Simulation summary

formula	space group	functional	total spin moment [μB/formula unit]
BaSr2V2O8	R-3m, #166	r2SCAN meta-GGA	0.00
ThRe3C2	P6/mmm, #191	r2SCAN meta-GGA	0.00